Computed values

compound; space group; method; remark; result
monoclinic Zr₂Pd₄Pt₃; C2/m; r2SCAN meta-GGA; -; bulk modulus B_0 201 GPa
tetragonal La₂Sc₂CBi₂; I4/mmm; r2SCAN+rVV10; -; "La 5d PDOS per atom integrated over occupied states 2.2; La 4f PDOS per atom integrated over occupied states 0.2; normalized first moment of the occupied La 4f projected density of states about E_F -1.91 eV; Sc 3d PDOS per atom integrated over occupied states 1.7; normalized first moment of the occupied Sc 3d projected density of states about E_F -2.40 eV; C 2p PDOS per atom integrated over occupied states 3.4"
Fd3̄m C (100) with a Pmmn CuTe (001) overlayer; -; r2SCAN+rVV10; this method failed a lab check: work of separation; W_sep 0.35 J/m^2
orthorhombic CS₂; Cmce; HSE06+BSE; -; "E_b (lowest direct exciton) 3.015 eV; energy of the first bright exciton 3.364 eV"